Calculations on a two-dimensional structure of SbBr₃ (antimony tribromide) [R3̄] (1 layer thick) with r2SCAN+D3(BJ) yield an energy of cleavage of 0.1 J/m2.
With PET-OMat-S+D3(BJ) (machine-learned potential), we obtain for a sheet of Bi2Sb2SeTe5 [Pm] (2 layers) an energy of cleavage of 0.4 J/m2.
With rev-vdW-DF2, we obtain for a two-dimensional structure of alpha-lead monoxide [P4/nmm] (number of layers: 3) an energy of cleavage of 0.3 J/m2.
Calculations on a two-dimensional structure of Sb₂Se₃ (antimony triselenide) [Pnma] (1 layer thick) with DFT-LDA yield an energy of cleavage of 0.4 J/m2.
Calculations on a sheet of Zn3CdCl8 [R-3m] (1 layer) with DFT-LDA yield an energy of cleavage of 0.2 J/m2.
Calculations on a two-dimensional structure of Bi2Te3-type diindium tritelluride (number of layers: 2) with PBE+D3(BJ) yield an energy of cleavage of 0.5 J/m2.
With SevenNet-l3i5+D3(BJ) (machine-learned potential), we obtain for a two-dimensional structure of BiLiCl₄ [C2/m] (number of layers: 2) an energy of cleavage of 0.2 J/m2.
With PBE+D3(BJ), we obtain for a two-dimensional structure of WSeTe [R3m] (number of layers: 3) an energy of cleavage of 0.7 J/m2.
Calculations on a two-dimensional structure of Sn₅MgO₆ [Pmm2] (number of layers: 2) with rVV10 yield an energy of cleavage of 0.5 J/m2.
With r2SCAN+D3(BJ), we obtain for a two-dimensional structure of ordered InTe₀.₅Se₀.₅ [P3m1] (number of layers: 3) an energy of cleavage of 0.3 J/m2.
Calculations on a two-dimensional structure of NiBr₂ (nickel(II) bromide) [R3̄m] (number of layers: 3) with DFT-LDA yield an energy of cleavage of 0.2 J/m2.
With PET-OMAD-S+D3(BJ) (machine-learned potential), we obtain for a sheet of MgCdCl2Br2 [Cm] (1 layer) an energy of cleavage of 0.3 J/m2.